First-principles data

At the hybrid DFT (HSE06) level, the (10-11) surface of La3YO6 [R-3] (ending in half a plane of Y over O, from the bulk band edges) shows a surface ionization energy of 4.7 eV. At the PBE0 level, rhombohedral Al4As3BSb2 [#160] (pressure: 1 GPa) shows a calculated band gap of 0.5 eV.